When SrLa2Rh9 [R-3m] is calculated with DFT (r2SCAN), the reflectance at 450 nm is 58 %, the reflectance at 550 nm is 64 %, the reflectance at 633 nm is 66 % and the reflectance at 650 nm is 65 %.
We ran DFT-PBEsol on Co3Pt [P4/mmm] and found that its K0 is 247 GPa.
We ran DFT (r2SCAN) on SrPd₃O₆ [No. 65] and found that its ⟨ωph⟩ is 365 1/cm, its Debye temp. (from avg. phonon frequency) is 701 K, its largest phonon band gap is 0 1/cm, its energy of zero-point lattice vibrations is 67.9 meV/atom and its isochoric specific heat capacity (298 K) is 0.376 J/g·K.
When Mg₂CuAu₈ [No. 71] is calculated with DFT (r2SCAN), the copper 3d occupation number per atom is 9.8, the normalized first moment of the occupied Cu 3d projected density of states about EF is -2.44 eV, the gold 5d occupation number per atom is 9.8 and the normalized first moment of the occupied Au 5d projected density of states about EF is -4.48 eV.